Calculated properties

Formula	Symmetry	Method	Result
CuNb3O8	P21/c	r²SCAN+D4	unit cell volume 550.6 Å³; number of atoms in the cell 48
Sc5Au	C2/m	r²SCAN	unit cell volume 277.8 Å³; number of formula units Z 2
Fe2SbCl8	C2/m, no. 12	r²SCAN+U+rVV10	conventional cell volume (Z = 2) 588.9 Å³; volume per atom 26.77 Å³
FePd	R-3m	GGA-PBEsol	unit-cell volume (hexagonal axes) 79.71 Å³; number of formula units Z 3; volume per atom 13.28 Å³
As4Te3	R-3m, no. 166	r²SCAN+rVV10	cell volume V (hexagonal axes, 21 atoms) 539.9 Å³; volume per atom 25.71 Å³
MnNi4	I4/m, no. 87	MEAM (force field)	unit cell volume (10 atoms) 112.3 Å³
Au2ZnSnS3Te	Cm	WC	unit cell volume (Z = 2) 387.3 Å³
HfAl3Si	Immm	r²SCAN	unit cell volume (Z = 4) 336.0 Å³
Y3Ni7Al2	R-3m, no. 166	r²SCAN	conventional cell volume (hexagonal axes, Z = 3) 535.7 Å³
Rb2PtC2	P-3m1, no. 164	AM05	unit cell volume 132.0 Å³; number of atoms in the cell 5
Cu2AlGaS4	C2, no. 5	PET-OMAD-S (machine-learned potential)	unit cell volume 290.4 Å³; number of formula units Z 2
Y2MgIr3Ga4	P-4m2, no. 115	r²SCAN	volume of the unit cell (Z = 1) 182.8 Å³
Rb2NiOs3O12	C2	r²SCAN	unit cell volume (36 atoms) 510.8 Å³
AgMnF6	P2/c, no. 13	r²SCAN+U	volume of the conventional unit cell 209.6 Å³; number of atoms in the cell 16
YbFe2Ge2	I4/mmm, no. 139	r²SCAN	unit cell volume 167.6 Å³; number of atoms in the cell 10; volume per atom 16.76 Å³
PdSi2	I4/mcm, no. 140	SevenNet-0 (machine-learned potential)	unit-cell volume 179.3 Å³; number of atoms in the cell 12; volume per atom 14.94 Å³
W4ZnGeC2	P-6m2, no. 187	r²SCAN	cell volume (Z = 1) 105.7 Å³; volume per atom 13.22 Å³
LaMgAg2	Amm2, no. 38	r²SCAN	cell volume (8 atoms) 198.6 Å³; volume per atom 24.82 Å³
LaYAl2O6	Imm2, no. 44	r²SCAN	volume of the unit cell (Z = 2) 211.2 Å³
Nb6AlPb	Pm-3, no. 200	PET-OMAD-S (machine-learned potential)	volume of the unit cell (8 atoms) 143.3 Å³
LiEuBi	Pnma	r²SCAN+rVV10	unit cell volume 324.8 Å³; number of atoms in the cell 12
Mg2AgLa	Fm-3m, no. 225	GGA-PBEsol	volume of the unit cell (16 atoms) 367.3 Å³
NaCd2GaS4	I-42m	rev-vdW-DF2	unit cell volume 396.3 Å³; number of formula units Z 2
monoclinic wolframite ScNbO4	-	vdW-DF2	volume of the conventional unit cell (Z = 2) 148.7 Å³
Cs4Ni6BC27Te8	Pm, no. 6	r²SCAN	unit cell volume (46 atoms) 868.9 Å³
BaSbAs	Amm2, no. 38	r²SCAN+SOC	unit cell volume (Z = 4) 393.0 Å³
Ti2NbO5	P-1, no. 2	r²SCAN+U	volume of the conventional unit cell (Z = 6) 566.9 Å³
gadolinium gallium garnet (Gd3Ga5O12)	-	GGA-PBE	cell volume V (160 atoms) 1962 Å³
VAl2	P6/mmm, no. 191	PET-OMat-S (machine-learned potential)	cell volume (3 atoms) 44.44 Å³
Hf2Fe5B4	Fmmm	r²SCAN	unit cell volume (44 atoms) 469.5 Å³
Pa2CuAu3	Fmmm, no. 69	GGA-PBEsol	unit cell volume 918.7 Å³; number of atoms in the cell 48; volume per atom 19.14 Å³
Sr2WO5	C2/c, no. 15	r²SCAN	unit-cell volume 468.8 Å³; number of formula units Z 4